Computed values

Task: estimate the r2SCAN result for silver zinc aluminum selenide (AgZn2AlSe4) in I-42m, tetragonal.
Answer: ab-plane hole mass 1.0 m_0 and mh* along c 0.78 m_0

Task: estimate the r2SCAN result for amorphous Fe46Ni30P24 (remark: a learned potential made the glass; this method failed its lab check).
Answer: vibrational contribution to the thermal conductivity at room temperature 0.82 W/(m·K)

Task: estimate the r2SCAN result for titanium niobium nitride (TiNb4N5) in C2/m, monoclinic (at p = 3 GPa).
Answer: maximum first-shell bond length around titanium 2.110 Å and volumetric strain -1.001 %

Q: What does PET-OMat-S (machine-learned potential) give for the Ag-In compound Ag5In2 in Cccm, orthorhombic?
A: The mean atomic volume is 19.9 Å3/atom.

Task: estimate the r2SCAN with the gap of HSE06, with independent particles result for magnesium mercury cadmium telluride (MgHg2Cd2Te5) in I-4m2, tetragonal.
Answer: imaginary refractive index k of the film at 193 nm 1.99 and film n at 193 nm 2.00

Task: estimate the r2SCAN result for Sr2Ir3PtSb4 in P-4m2.
Answer: average net Bader charge per Sr atom 1.43 e, average net Bader charge per Ir atom -1.14 e, average net Bader charge per Pt atom -0.89 e and average net Bader charge per Sb atom 0.36 e

Task: estimate the r2SCAN result for Cu2HgGeS2Te2 in Fmm2, orthorhombic ((010) in-plane biaxial strain of -1.6%).
Answer: frequency of the lowest Γ-point optical mode (negative values denote imaginary frequencies) 23.20 cm^-1

Task: estimate the r2SCAN result for Nb5GaSi2 in I4/mcm.
Answer: 4d-projected electron count per Nb site in the occupied bands 4.3, occupied Nb 4d band center relative to the Fermi level -2.28 eV, 4s-projected electron count per Ga site in the occupied bands 1.1, occupied Ga 4s band center relative to the Fermi level -7.05 eV, 4p-projected electron count per Ga site in the occupied bands 2.4 and occupied Ga 4p band center relative to the Fermi level -2.53 eV